DFT results

C15 ZrMo2 (Fd-3m, cubic) was studied in DFT (r2SCAN), where its resistivity rise at 300 K equals 0.37 % per K, its resistivity at 77 K equals 1.7 μΩ cm, its resistivity of 8nm wire along best of three axes at 300 K equals 29 μΩ cm, its current weighted mean free path at 300 K equals 10 nm, its Drude lifetime at 300 K equals 15 fs and its electronic thermal conductivity by Wiedemann Franz at 300 K equals 56 W/(m K). Within r2SCAN+U, hexagonal Cu3VO3 (P63/mmc, hexagonal) is found to have a volume of 12 Å³ per atom. orthorhombic Sc3Zn3Ga (Imm2, orthorhombic) was studied in DFT (r2SCAN), where its electrons per atom (filled shells, Ga 4p) equals 3.0 and its band centre from the Fermi level (filled shells, Ga 4p) equals -2.63 eV. Within DFT (r2SCAN), the (001) surface of ScFeGe2 (Pbam) is found to have a surface energy of 1.3 J/m². Within DFT (r2SCAN), hexagonal GdZnGe (10-14) (P63/mmc, hexagonal) is found to have a surface energy of 1.2 J/m². Within DFT (r2SCAN), monoclinic NaAgF5 (C2/c, monoclinic) is found to have a permittivity at 633 nm (ε1) of 1.7 and a permittivity at 633 nm (ε2) of 0.38. CaMn4P12 (Im-3) was studied in DFT (r2SCAN), where its interband ε2 (0.5 eV) equals 49, its interband ε2 (0.75 eV) equals 27, its interband ε2 (1 eV) equals 10, its interband ε2 (1.25 eV) equals 8.8, its interband ε2 (1.5 eV) equals 7.9 and its interband ε2 (2 eV) equals 12. Within DFT (r2SCAN), tetragonal AlN (001) (P42/mnm, tetragonal) (AlN-terminated, with AlN beneath, from the bulk band edges) is found to have a surface ionization energy of 6.1 eV. Experimentally, AlN (P63mc) has a surface ionisation energy of 9.5 eV (air-exposed epitaxial film, unchanged after sputter and anneal, synchrotron ARUPS).